Compound  Space group  Theory  Result
Br3 Cl1 Hf2 S4  P1, no. 1  PET-MAD-S 1.6+D3(BJ) (machine-learned potential)  unit cell volume 252.5 Å³; number of atoms in the cell 10; volume per atom 25.25 Å³
scheelite-type barium tungstate  I41/a, no. 88  PBEsol  cell volume 394.7 Å³; number of atoms in the cell 24; volume per atom 16.45 Å³
Ge1 Pt1 U1  Imm2, no. 44  r2SCAN  unit-cell volume 240.6 Å³; number of atoms in the cell 12; volume per atom 20.05 Å³
F1 Nb4 O5 Rb1  P4/mmm, no. 123  r2SCAN  unit-cell volume (Z = 1) 147.6 Å³; volume per atom 13.42 Å³
As1 Pt1 Te1  P213, no. 198  r2SCAN  unit cell volume 257.8 Å³; number of formula units Z 4
Al1 F2 Ga1 S2  Pm, no. 6  HSE06+D3  volume of the conventional unit cell 116.3 Å³; number of atoms in the cell 6
SnC3Si12  P3m1  PET-OMat-S (machine-learned potential)  unit cell volume (Z = 1) 272.8 Å³; volume per atom 17.05 Å³
Mo1 S4 Zr1  C2/m, no. 12  r²SCAN+D3(BJ)  unit cell volume 238.1 Å³; number of atoms in the cell 12; volume per atom 19.84 Å³
Mo1 Nb1 O4  Cmmm, no. 65  PBEsol  volume of the conventional unit cell (12 atoms) 134.5 Å³
Co1 Cr1 Zn2  P4mm, no. 99  r2SCAN  volume of the unit cell 51.28 Å³; number of atoms in the cell 4
ZrPt3Si2  P6/mmm  HSE06  cell volume V (Z = 1) 96.13 Å³
SnSi9  R3m  HSE06  volume of the unit cell (hexagonal axes, 30 atoms) 641.8 Å³; volume per atom 21.39 Å³
Nb1 Se5 Ta1  Pm, no. 6  PBE  cell volume 201.5 Å³; number of atoms in the cell 7
B4AlPSb4  R3m  HSE06  unit cell volume (hexagonal axes) 551.0 Å³; number of atoms in the cell 30
Se8 Ta1 Ti1 Zr2  C2/m, no. 12  r²SCAN+D3(BJ)  cell volume 568.1 Å³; number of formula units Z 2
Fe1 Mn1 V2  P4/mmm, no. 123  MACE-MPA-0 (machine-learned potential)  volume of the unit cell (4 atoms) 47.13 Å³